DFT results

Crystal, Space group, Method, Result
CLiNO, No. 160, r2SCAN meta-GGA, unit-cell volume (hexagonal axes) 129.2 Å³; number of atoms in the cell 12
AgBi(CO3)2, C2/c, r2SCAN meta-GGA, unit cell volume (40 atoms) 526.0 Å³